Simulation summary

Zr6PdPt in I4/mmm
functional: r2SCAN
unscreened free-carrier plasma energy ħω_p: 3.61 eV
lowest principal unscreened plasma frequency: 3.14 eV
lowest plasmon frequency: 15.79 eV
−ε1/ε2 at 633 nm: 0.49
solar energy absorption of an opaque layer: 35 %
luminous transmittance of a 10 nm thick film: 22 %

Ir2 Zn1 Zr1 in Fm-3m
functional: r2SCAN
DOS at the Fermi level (SOC included): 0.08 per eV per atom
cohesive energy per atom with spin-orbit coupling (SOC): 5.67 eV atom⁻¹

Cl6 La1 Rb2 Tl1 in P21/c
functional: r²SCAN+rVV10
zz component of the Rb electric-field-gradient tensor in its principal axis system: 2.04 ×10²¹ V/m²
(Vxx − Vyy)/Vzz at the Rb site: 0.99
magnitude of CQ(Rb): 6.59 MHz
highest-frequency Rb NQR line: 3.79 MHz
zz component of the Tl electric-field-gradient tensor in its principal axis system: -3.99 ×10²¹ V/m²
(Vxx − Vyy)/Vzz at the Tl site: 0.94

54HfO2·24SiO2·11SrO·11ZrO2 glass
functional: r²SCAN+rVV10
remark: a learned potential made the glass
specific mass: 6.69 g/cc

molybdenite (MoS2) in P63/mmc, C–vacancy complex (C_S–V_S)
functional: HSE06
binding energy Eb (C_S^{×} + V_S^{×} -> (C_S–V_S)^{×}, positive means attraction): 1.36 eV
binding energy Eb (C_S′ + V_S^{×} -> (C_S–V_S)′, positive means attraction): 1.17 eV
binding energy Eb (C_S′ + V_S′ -> (C_S–V_S)′′, positive means attraction): 0.65 eV

Hg4 Pt1(1 1 0) surface in Im-3m, half a plane of Hg termination above PtHg2
functional: r2SCAN
electron work function: 3.99 eV

Ge3 Mg1 Pd4 Y2 in P-4m2
functional: r2SCAN
4d-projected local density of states at the Fermi level per eV per yttrium atom: 0.80
4d-projected local density of states at the Fermi level per eV per palladium atom: 0.29
4s-projected local density of states at the Fermi level per eV per germanium atom: 0.033
4p-projected local density of states at the Fermi level per eV per germanium atom: 0.50

monoclinic As2Te3(100) on cubic CaSe(100)
functional: r²SCAN+rVV10 with HSE06 band edges
valence band offset (film relative to the substrate): 0.349 eV
conduction band offset (film relative to the substrate): -1.83 eV

Ba1 Mn1 O7 P2 in P-1
functional: r²SCAN+U
net magnetic moment μ: 0.00 μB/atom

C2 Ta1 V2 in R-3m
functional: HSE06
lowest Γ-point phonon frequency excluding acoustic modes (imaginary reported as negative): 154.7 1/cm

Bi1 N1 O6 Se1 in C2/c
functional: r²SCAN+rVV10
mn* at 8° to the bc-plane normal: 3.0 m_e
me* along b: 3.5 m_e
electron effective mass at 8° from the c axis: 13 m_e

C2 K2 Pt1 in P-3m1, T/K = 300
functional: r2SCAN
lattice thermal conductivity (kL): 8.4 W/m·K
isotopically pure κph: 8.5 W/m·K
lattice contribution to the thermal conductivity with 100 nm grains: 6.3 W/m·K
lattice heat diffusivity: 5.9 mm²/s
isochoric heat capacity per unit volume: 1.44 MJ/(m³ K)
heat-capacity-weighted mean anharmonic linewidth relative to frequency (%): 2.4

ilmenite-type CaSnO3(0001) on α-BiNbO4(010)
functional: r²SCAN+rVV10 with HSE06 band edges
valence band offset (film relative to the substrate): -0.716 eV
conduction band offset (film relative to the substrate): -0.0533 eV

O1 Sn2 Sr2 Y2 in I4/mmm
functional: r2SCAN
remark: metallic, and in good metals electrons carry most of the heat
ratio of bulk to shear moduli (K/G): 1.42
longitudinal elastic wave velocity (vl): 4.52 km/s
shear sound velocity: 2.72 km/s
Debye-averaged speed of sound: 3.01 km/s
TD: 294 K
lower limit of lattice thermal conductivity: 0.60 W/m·K

Ge3 S2 Se1(0 0 1) surface in P21/m, Se termination above Ge, from the bulk band edges
functional: r²SCAN+rVV10
E_vac − E_VBM: 4.91 eV

Hf3 Nd1 S6 in I41/amd
functional: r²SCAN+rVV10
signed distance to the hull of all other phases (positive above): 108 meV per atom
N(EF): 0.31 per eV per atom

Gd1 Na1 O6 Ti2 in Pmn21
functional: Boltzmann equation in r²SCAN
Wigner coherence term as a fraction of the total lattice thermal conductivity at 300 K (r2SCAN, Boltzmann transport): 26.81 %
average phonon broadening relative to mode frequency at 300 K from the BTE with the r2SCAN functional: 3.52 %

orthorhombic BaCO3(001) on monoclinic BiVO4(11-1)
functional: r²SCAN+rVV10 with HSE06 band edges
valence band offset (film relative to the substrate): -0.459 eV
conduction band offset (film relative to the substrate): 2.67 eV

Mg1 O10 P2 Ti2 in P21/c
functional: r2SCAN
Bader partial charge averaged over Mg sites: 1.78 e
Bader partial charge averaged over Ti sites: 2.38 e
Bader partial charge averaged over P sites: 3.91 e
Bader partial charge averaged over O sites: -1.44 e

β-Ga2O3 in C2/m, In on Ga's site next to a vacancy of Ga
functional: HSE06
remark: In_Ga–v_Ga(+1) can rearrange into a lower defect; In_Ga–v_Ga can rearrange into a lower defect; the host may rearrange around In_Ga–v_Ga(+1); shallow levels aren't counted
highest stable q: 1 e

Ca6 Ga5 Mg1 in Cmmm
functional: r2SCAN
elastic tensor component C55: 43.3 GPa
elastic tensor component C66: 11.2 GPa

Mg1 Nb1 Ni1 Zn1 in F-43m
functional: rMS-RPBEl
mean atomic volume: 15.0 Å³/atom

Al8 C7 Zr1 in R-3m
functional: r2SCAN
thermal pressure coefficient along the a axis at 300 K: 2.8 MPa/K
temperature derivative of thermal pressure in the b direction at 300 K: 2.8 MPa/K
∂Pc/∂T at constant strain at 300 K: 3.6 MPa/K

Lu2 O6 W1 in P2/c
functional: r2SCAN
mh at 30° to [001]: 4.3 m_e
m*h,b: 6.3 m_e
effective mass of holes at 30° to the bc-plane normal: 24 m_e